1. YI₃, 2D sheet: EV93 mean electron mass 0.64 m_e
2. monoclinic Fe₂ZnCl₈ (space group C2/m): r2SCAN+U+rVV10 mean electron mass 14.00 m_e
3. CdI3 (space group C2), +0.8% biaxial strain in the (100) plane: r2SCAN meta-GGA (remark: doubtful) mean electron mass 1.27 m_e
4. trigonal WInLaO₆ (space group P3̄1c): r2SCAN meta-GGA mean electron mass 0.87 m_e
5. ZrS2 (space group Fd-3m): r2SCAN meta-GGA mean electron mass 0.38 m_e
6. monoclinic C₇H₆AuCl₃N₂ (space group Cc): r2SCAN+rVV10 mean electron mass 3.40 m_e
7. orthorhombic WK₂Se₄ (space group Pnma): r2SCAN+rVV10 mean electron mass 0.91 m_e
8. rhombohedral PbSrCl₆ (space group R3̄m): DFT (PBEsol) mean electron mass 0.31 m_e
9. monoclinic YKSiSe₄ (space group P2₁): r2SCAN+rVV10 mean electron mass 1.20 m_e
10. Tl2AgPaS4 (space group P2/m): r2SCAN+rVV10 mean electron mass 2.00 m_e
11. triclinic C₁₇H₁₅NO₄ (space group P1): HSE06+D3(BJ) mean electron mass 4.02 m_e
12. cubic NiIrSrBaO₆ (space group F4̄3m): rMGGAC mean electron mass 3.20 m_e
13. tetragonal Be₂GeSiN₄ (space group I4̄): r2SCAN meta-GGA mean electron mass 0.39 m_e
14. BaFeCd2H8 (space group P-3m1): r2SCAN meta-GGA mean electron mass 0.73 m_e
15. Li2CdGeS2Te2 (space group Fmm2): DFT (PBEsol) mean electron mass 0.27 m_e
16. monoclinic CsHS (space group P2₁/m): PBEsol+D4 mean electron mass 0.40 m_e